DFT results

Crystal, Symmetry, Theory, Remark, Result
MnCrO3, Cc, r2SCAN meta-GGA, the magnetic order is undecided, magnetic moment per formula unit 0.00 μB
V2Ru3Be, P4/mmm, r2SCAN meta-GGA, -, net magnetic moment 0.00 μB per formula unit
Cs2NaYH6, Fm-3m, DFT (PBE), -, magnetic moment 0.00 μB per formula unit
KMnO2, Pmn21, PBE0, -, net moment 0.00 μB/formula unit
Fe2PtAl3, P4/mmm, BEEF-vdW, -, magnetic moment 0.32 μB per formula unit
PtF5 (platinum(V) fluoride), C2/c, r2SCAN+rVV10, -, M_tot 0.00 μB per formula unit
PtNi3, Pmmm, DFT (PBEsol), -, magnetic moment 2.36 μB per formula unit
TiAlTa2O8, P2, WC, another spin order may be lower, total magnetic moment 0.96 μB per formula unit
IrWO6, R-3, r2SCAN+U, -, net magnetic moment 0.00 μB per formula unit
RuPd8, I4/mmm, HSE06 hybrid DFT, -, M_tot 6.25 μB per formula unit
SiTe, Cmc21, vdW-DF-cx, -, total magnetic moment 0.00 μB per formula unit
Ca2HgO2(O2), C2/m, r2SCAN meta-GGA, -, total magnetic moment per formula unit 0.00 μB
RuWO4N, Pccn, r2SCAN+rVV10, -, total magnetic moment 0.00 μB per formula unit
RhSbSe, P213, r2SCAN+rVV10, -, net magnetic moment 0.00 μB/formula unit
La5Mg2N6, P6_3/mmc, r2SCAN meta-GGA, -, magnetic moment 0.00 μB/formula unit
MgHgTe2, R-3m, r2SCAN+rVV10, -, magnetic moment 0.00 μB/formula unit